compound  symmetry  method  cell volume (10 atoms) [Å³]  volume per atom [Å³]
GaPd2SrSb  No. 129  r2SCAN  216.2  21.62